Simulation summary

Within r2SCAN+U+rVV10, trigonal InV2Cl6 [P-31m] is found to have an interband ε_2 at 0.5 eV of 3.8, an interband ε_2 at 0.75 eV of 11, an interband ε_2 at 1 eV of 5.8, an interband ε_2 at 1.25 eV of 2.3, an interband ε_2 at 1.5 eV of 0.63 and an interband ε_2 at 2 eV of 0.03. rhombohedral ScZr4Te8 [R-3m] was studied in r2SCAN+rVV10, where its interband ε_2 at 0.5 eV equals 8.5, its interband ε_2 at 0.75 eV equals 5.6, its interband ε_2 at 1 eV equals 6.1, its interband ε_2 at 1.25 eV equals 13, its interband ε_2 at 1.5 eV equals 16 and its interband ε_2 at 2 eV equals 6.9. Mg17Al12 [I-43m] was studied in r2SCAN meta-GGA, where its interband ε_2 at 3 eV equals 7.0 and its interband ε_2 at 5 eV equals 1.2. orthorhombic Nb3ZnC [Cmcm] was studied in r2SCAN meta-GGA, where its interband ε_2 at 0.5 eV equals 39, its interband ε_2 at 0.75 eV equals 36, its interband ε_2 at 1 eV equals 34, its interband ε_2 at 1.25 eV equals 27, its interband ε_2 at 1.5 eV equals 26 and its interband ε_2 at 2 eV equals 22. YNi4Zn [Cmmm] was studied in r2SCAN meta-GGA, where its interband ε_2 at 0.5 eV equals 72, its interband ε_2 at 0.75 eV equals 62, its interband ε_2 at 1 eV equals 39, its interband ε_2 at 1.25 eV equals 31, its interband ε_2 at 1.5 eV equals 25 and its interband ε_2 at 2 eV equals 21. LaMnAgSi2 [I-4m2] was studied in r2SCAN meta-GGA, where its interband ε_2 at 3 eV equals 14 and its interband ε_2 at 5 eV equals 9.4. tetragonal Ta2Co2Zn [P4/mbm] was studied in r2SCAN meta-GGA, where its interband ε_2 at 3 eV equals 23 and its interband ε_2 at 5 eV equals 12. Within r2SCAN meta-GGA, tetragonal SrAu4Sn6 [I-42m] is found to have an interband ε_2 at 3 eV of 13 and an interband ε_2 at 5 eV of 4.3.